Calculated properties

DFT (r2SCAN) run on Cu4 Hf1 Zn4 (I4/mmm) finished: ε2 at 0.5 eV excluding the intraband (Drude) term = 63, ε2 at 0.75 eV excluding the intraband (Drude) term = 40, ε2 at 1 eV excluding the intraband (Drude) term = 35, ε2 at 1.25 eV excluding the intraband (Drude) term = 39, ε2 at 1.5 eV excluding the intraband (Drude) term = 27, ε2 at 2 eV excluding the intraband (Drude) term = 23
DFT (r2SCAN) run on Sc4Rh2PdIn (R-3m) finished: ε2 at 3 eV excluding the intraband (Drude) term = 10, ε2 at 5 eV excluding the intraband (Drude) term = 11
DFT (r2SCAN) run on BaNiAgP (P4/nmm) finished: ε2 at 0.5 eV excluding the intraband (Drude) term = 48, ε2 at 0.75 eV excluding the intraband (Drude) term = 28, ε2 at 1 eV excluding the intraband (Drude) term = 16, ε2 at 1.25 eV excluding the intraband (Drude) term = 11, ε2 at 1.5 eV excluding the intraband (Drude) term = 10, ε2 at 2 eV excluding the intraband (Drude) term = 8.5
r2SCAN+rVV10 run on GeIrSe4 (C2/m) finished: ε2 at 0.5 eV excluding the intraband (Drude) term = 22, ε2 at 0.75 eV excluding the intraband (Drude) term = 13, ε2 at 1 eV excluding the intraband (Drude) term = 9.5, ε2 at 1.25 eV excluding the intraband (Drude) term = 4.4, ε2 at 1.5 eV excluding the intraband (Drude) term = 2.1, ε2 at 2 eV excluding the intraband (Drude) term = 7.5
DFT (r2SCAN) run on Co1 Ir1 V1 Zn1 (F-43m) finished: ε2 at 3 eV excluding the intraband (Drude) term = 23, ε2 at 5 eV excluding the intraband (Drude) term = 10
DFT (r2SCAN) run on Zr3Rh2Ir (Cmmm) finished: ε2 at 0.5 eV excluding the intraband (Drude) term = 70, ε2 at 0.75 eV excluding the intraband (Drude) term = 33, ε2 at 1 eV excluding the intraband (Drude) term = 24, ε2 at 1.25 eV excluding the intraband (Drude) term = 18, ε2 at 1.5 eV excluding the intraband (Drude) term = 12, ε2 at 2 eV excluding the intraband (Drude) term = 9.0
DFT (r2SCAN) run on Al3 Sn2 Y3 Zn1 (P-62m) finished: ε2 at 0.5 eV excluding the intraband (Drude) term = 22, ε2 at 0.75 eV excluding the intraband (Drude) term = 17, ε2 at 1 eV excluding the intraband (Drude) term = 23, ε2 at 1.25 eV excluding the intraband (Drude) term = 27, ε2 at 1.5 eV excluding the intraband (Drude) term = 32, ε2 at 2 eV excluding the intraband (Drude) term = 30
DFT (r2SCAN) run on Hf3 Ti1 Zn2 (P4mm) finished: ε2 at 3 eV excluding the intraband (Drude) term = 16, ε2 at 5 eV excluding the intraband (Drude) term = 8.2
DFT (r2SCAN) run on Ba1 Ge1 In1 Ir1 (P4/nmm) finished: ε2 at 0.5 eV excluding the intraband (Drude) term = 26, ε2 at 0.75 eV excluding the intraband (Drude) term = 29, ε2 at 1 eV excluding the intraband (Drude) term = 23, ε2 at 1.25 eV excluding the intraband (Drude) term = 18, ε2 at 1.5 eV excluding the intraband (Drude) term = 17, ε2 at 2 eV excluding the intraband (Drude) term = 11
r2SCAN+rVV10 run on Hg2 S1 Sn1 (P21/m) finished: ε2 at 3 eV excluding the intraband (Drude) term = 16, ε2 at 5 eV excluding the intraband (Drude) term = 5.5
DFT (r2SCAN) run on Ag2 Al2 Y1 (P4/nmm) finished: ε2 at 3 eV excluding the intraband (Drude) term = 10, ε2 at 5 eV excluding the intraband (Drude) term = 6.3
DFT (r2SCAN) run on Mg4 Rb1 Tl5 (P4/mmm) finished: ε2 at 0.5 eV excluding the intraband (Drude) term = 131, ε2 at 0.75 eV excluding the intraband (Drude) term = 75, ε2 at 1 eV excluding the intraband (Drude) term = 45, ε2 at 1.25 eV excluding the intraband (Drude) term = 28, ε2 at 1.5 eV excluding the intraband (Drude) term = 29, ε2 at 2 eV excluding the intraband (Drude) term = 7.6
DFT (r2SCAN) run on CaAuGa (P-6m2) finished: ε2 at 0.5 eV excluding the intraband (Drude) term = 24, ε2 at 0.75 eV excluding the intraband (Drude) term = 7.2, ε2 at 1 eV excluding the intraband (Drude) term = 12, ε2 at 1.25 eV excluding the intraband (Drude) term = 23, ε2 at 1.5 eV excluding the intraband (Drude) term = 20, ε2 at 2 eV excluding the intraband (Drude) term = 14
DFT (r2SCAN) run on Ga5 Hf1 Rh6 (Cmmm) finished: ε2 at 0.5 eV excluding the intraband (Drude) term = 34, ε2 at 0.75 eV excluding the intraband (Drude) term = 25, ε2 at 1 eV excluding the intraband (Drude) term = 26, ε2 at 1.25 eV excluding the intraband (Drude) term = 22, ε2 at 1.5 eV excluding the intraband (Drude) term = 19, ε2 at 2 eV excluding the intraband (Drude) term = 15
DFT (r2SCAN) run on P2 Rh4 Sr1 (P42/mnm) finished: ε2 at 0.5 eV excluding the intraband (Drude) term = 47, ε2 at 0.75 eV excluding the intraband (Drude) term = 37, ε2 at 1 eV excluding the intraband (Drude) term = 32, ε2 at 1.25 eV excluding the intraband (Drude) term = 30, ε2 at 1.5 eV excluding the intraband (Drude) term = 35, ε2 at 2 eV excluding the intraband (Drude) term = 28
DFT (r2SCAN) run on Au1 Nb3 Ta2 (P4/mmm) finished: ε2 at 0.5 eV excluding the intraband (Drude) term = 118, ε2 at 0.75 eV excluding the intraband (Drude) term = 71, ε2 at 1 eV excluding the intraband (Drude) term = 51, ε2 at 1.25 eV excluding the intraband (Drude) term = 37, ε2 at 1.5 eV excluding the intraband (Drude) term = 26, ε2 at 2 eV excluding the intraband (Drude) term = 18